Calculated properties

[r2SCAN+rVV10] Hf₀.₁Ti₀.₉S₃ (space group P2₁/m, monoclinic), disordered solid solution: mixing energy = 2.3 meV/atom, interaction parameter = 0.101 eV per shared site, density = 3.47 g/cm³, volume above Vegard's law = 0.2 %
[r²SCAN] Ti4CrGe3 (space group I4/mcm): bulk modulus = 134 GPa
[HSE] FeCo2Ni2 (space group R3m), -0.75% biaxial strain in the (0001) plane: magnetic moment = 1.78 μB/atom
[r²SCAN] Os₃SrBa₂O₁₂ (space group R-3m, rhombohedral): energy above hull = 31 meV/atom, cohesive energy = 5.45 eV/atom, density = 7.43 g/cm³, formation energy with spin-orbit coupling = -1.892 eV/atom
[r²SCAN] Ba₂InO₇H₇ (space group C2/c, monoclinic): electron mass (at 20° from the normal to the ab plane) = 0.43 m_e, electron mass (along b) = 0.44 m_e, electron mass (at 20° from a) = 0.46 m_e
[r2SCAN+rVV10] CuAgRb₂Cl₄ (space group Fddd, orthorhombic): field gradient Vzz (Rb) = -4.99 ×10²¹ V/m², field gradient's asymmetry (Rb) = 0.07, quadrupole coupling size (Rb) = 16.1 MHz, highest NQR line (Rb) = 8.06 MHz, field gradient Vzz (Ag) = 2.96 ×10²¹ V/m², field gradient's asymmetry (Ag) = 0.33
[r2SCAN+rVV10] Bi₂Sn₂Ba₃ (space group C2/m, monoclinic): field gradient Vzz (Sn) = -23.2 ×10²¹ V/m², field gradient's asymmetry (Sn) = 0.58, field gradient Vzz (Bi) = 80.0 ×10²¹ V/m², field gradient's asymmetry (Bi) = 0.68, quadrupole coupling size (Bi) = 816 MHz, highest NQR line (Bi) = 131 MHz
[r2SCAN+U+rVV10] NiCsCl₃ (space group P6₃/mmc, hexagonal): quadrupole coupling size (Ni) = 0.725 MHz, highest NQR line (Ni) = 0.362 MHz, field gradient Vzz (Cl) = -8.49 ×10²¹ V/m², field gradient's asymmetry (Cl) = 0.44, quadrupole coupling size (Cl) = 16.8 MHz, highest NQR line (Cl) = 8.66 MHz
[r²SCAN] MnSc₅ (space group C2/m, monoclinic) (remark: metallic, and in good metals electrons carry most of the heat): bulk over shear modulus = 1.70, longitudinal sound speed = 5.52 km/s, transverse sound speed = 3.17 km/s, mean sound speed = 3.52 km/s, Debye temperature = 368 K, minimum lattice thermal conductivity = 0.81 W/(m K)
[r²SCAN] monoclinic ZrO2 (space group P21/c), Ga on Zr's site next to Mg on Zr's site: metastable transition level above valence band (-2/-3) = 0.81 eV
[LDA] Mg2Si2PSb2As (space group C2): formation energy = -0.15 eV/atom
[r²SCAN] GaBe₂CuSe₄ (space group I-42m, tetragonal): energy above hull = 26 meV/atom, cohesive energy = 3.79 eV/atom, density = 5.00 g/cm³
[r²SCAN] Zr₃AlN₂ (space group P6₃/mmc, hexagonal): mean Bader basin volume (Al) = 23.4 Å³, mean Bader basin volume (Zr) = 13.7 Å³, mean Bader basin volume (N) = 12.4 Å³
[r2SCAN+U] MnGeBO₅ (space group Pnma, orthorhombic): computed band gap = 2.22 eV
[r²SCAN] CoMnCr₂ (space group F-43m, cubic): volume = 12.5 Å³/atom
[r²SCAN] Hf₃NaN₄ (space group Pm-3m, cubic): magnetic moment = 0.00 μB/atom
[strained cells' levels (r2SCAN, without spin-orbit coupling)] Sc₄C₃ (space group I-43d, cubic): holes' deformation potential = 0.4 eV
[r2SCAN+U] MnCuLiCl₆ (space group P4₂nm, tetragonal): electron density of states mass = 4.9 m_e, effective density of conduction states at 300 K = 2.7e+20 per cm³, distance to the next conduction band of its spin = 0.20 eV, hole mass = 2.3 m_e, hole density of states mass = 5.7 m_e, effective density of valence states at 300 K = 3.4e+20 per cm³
[r2SCAN+rVV10] InNaSe₂ (space group I-42d, tetragonal): bulk modulus = 25 GPa
[r²SCAN] ScAu8Al2 (space group C2/m): absorption of a small sphere in water (400 to 700 nm) = 15 μm²/μm³, absorption of a small sphere in water (700 to 1350 nm) = 3.6 μm²/μm³
[r²SCAN] Zn₂Ba₂SbAsF₂ (space group P4mm, tetragonal): electron density of states mass = 0.37 m_e, effective density of conduction states at 300 K = 5.6e+18 per cm³, distance to the next conduction band = 1.27 eV, hole mass = 0.45 m_e, hole density of states mass = 2.7 m_e, effective density of valence states at 300 K = 1.1e+20 per cm³
[r2SCAN+rVV10] AgInSe₂(101)/AgGaTe₂(101), fit 2 (remark: not checked against measurements): valence offset (film less substrate) = -0.50 eV, conduction offset (film less substrate) = -0.77 eV
[r2SCAN+rVV10] Tl5NpS5 (space group P-1): electron density of states mass = 2.8 m_e, effective density of conduction states at 300 K = 1.2e+20 per cm³, distance to the next conduction band of its spin = 0.17 eV, hole mass = 1.4 m_e, hole density of states mass = 2.7 m_e, effective density of valence states at 300 K = 1.1e+20 per cm³
[r²SCAN] LaRhAs2 (space group Cmcm): mean Bader basin volume (La) = 22.0 Å³, mean Bader basin volume (Rh) = 18.5 Å³, mean Bader basin volume (As) = 21.5 Å³
[r2SCAN+rVV10] WN(10-10) on top of SiC(110) [F-43m] (remark: this method failed a lab check: work of separation): work of separation = 1.98 J/m²
[HSE] Be₂SeS(102) slab (space group I-42d, tetragonal), Be₂SeS termination above Be₂SeS, from the bulk band edges: surface electron affinity = 3.03 eV
[r2SCANh] TiPoO₄ (space group P2/c, monoclinic) (remark: without LO-TO splitting): highest zone-center phonon = 708 cm-1
[r²SCAN] Co₅CuS₈ (space group F-43m, cubic): formation energy = -0.53 eV/atom
[HSE] Sr3Lu4O9 (space group R32): formation energy = -3.29 eV/atom
[r2SCAN + spin-orbit coupling] kesterite ZnCu₂SiSe₄, hole carriers (remark: The undoped crystal's own electrons and holes change the coefficient by 10 μV/K or more up to 10¹⁸ per cm³ at 900 K, and the second set's often at heavier doping and lower temperature too. Those values hang on the gap, and on giving electrons and holes the same relaxation time. r2SCAN usually makes a gap too narrow. HSE06 gives these bands a gap of 1.87 eV): Seebeck coefficient at 600 K (doping 1e+18 per cm³) = 690 μV/K, Seebeck coefficient at 600 K (doping 1e+19 per cm³) = 492 μV/K, Seebeck coefficient at 600 K (doping 1e+20 per cm³) = 301 μV/K, Seebeck coefficient at 600 K (doping 1e+21 per cm³) = 138 μV/K
[r²SCAN] AlAu₄Sc₅ (space group P4/mmm, tetragonal): electrons per atom (filled shells, Sc 3d) = 1.9, band centre from the Fermi level (filled shells, Sc 3d) = -2.33 eV, electrons per atom (filled shells, Au 5d) = 9.6, band centre from the Fermi level (filled shells, Au 5d) = -5.22 eV, electrons per atom (filled shells, Al 3p) = 2.6, band centre from the Fermi level (filled shells, Al 3p) = -2.58 eV
[r2SCAN+U] Fe₃OF₅ (space group Pmn2₁, orthorhombic): electron density of states mass = 16 m_e, effective density of conduction states at 300 K = 1.5e+21 per cm³, distance to the next conduction band of its spin = 0.02 eV, hole mass = 10 m_e, hole density of states mass = 13 m_e, effective density of valence states at 300 K = 1.1e+21 per cm³